Computed values

largely disordered Os₃Ca deposited on a-HfO₂, with 4.5 interfacial O atoms per nm² | r²SCAN with HSE06 band edges (remark: a learned potential made the glass; doubtful) | hole barrier 4.015 eV
Zr₃Be deposited on a-SiO₂ | r²SCAN with HSE06 band edges (remark: a learned potential made the glass; doubtful) | hole barrier 5.667 eV
largely disordered Tl₃Mg deposited on a-ZrO₂, with 7 interfacial O atoms per nm² | r²SCAN with HSE06 band edges (remark: a learned potential made the glass; doubtful) | hole barrier 3.157 eV
amorphous P0.7Ta0.3O2.5 on GaN | r²SCAN with hybrid band edges (remark: a learned potential made the glass) | hole barrier 0.354 eV
TiN (100)/ML BiOBr contact | r²SCAN+rVV10 with HSE06 band edges (remark: this method failed a lab check: a barrier's change between two contacts, against spectra) | hole barrier 3.841 eV
NiSi deposited on a-HfSiO₄ | r²SCAN with HSE06 band edges (remark: a learned potential made the glass; doubtful) | hole barrier 4.424 eV
P6/mmm YCu5(10-10) on Pbcn BiVO4(001) | r²SCAN+rVV10 with HSE06 band edges (remark: this method failed a lab check: a barrier's change between two metals on one substrate) | hole barrier 3.23 eV
film of RuO₂ (100) on Bi₂Sn₂O₇ (110) | r²SCAN+rVV10 with HSE06 band edges (remark: this method failed a lab check: a barrier's change between two metals on one substrate) | hole barrier 2.14 eV
crystalline Hf₃TiN₄ deposited on a-Al₂O₃ | r²SCAN with HSE06 band edges (remark: a learned potential made the glass; doubtful) | hole barrier 3.246 eV
film of NbIr (100) on BiOF (001) | r²SCAN+rVV10 with HSE06 band edges (remark: this method failed a lab check: a barrier's change between two metals on one substrate) | hole barrier 1.92 eV
Ti3W on amorphous ZrO2 | r²SCAN with HSE06 band edges (remark: a learned potential made the glass; doubtful) | hole barrier 4.131 eV
film of ZrB₂ (11-20) on PdSe (110) | r²SCAN+rVV10 with HSE06 band edges (remark: this method failed a lab check: a barrier's change between two metals on one substrate) | hole barrier 0.74 eV